At the DFT (PBEsol) level, BeP2 (space group P41212) shows a calculated band gap of 1.21 eV.